HSE06 hybrid DFT run on Hf_Ti at the TiSi(101)/Si(001) interface, 1.69×10¹⁴ per cm² (remark: an idealized interface; the same calculation in r2SCAN failed its lab check) finished: bulk-to-interface segregation energy ΔE_seg (TiSi bulk reference) = -0.02 eV, electron Schottky barrier height shift, doped minus undoped = -0.01 eV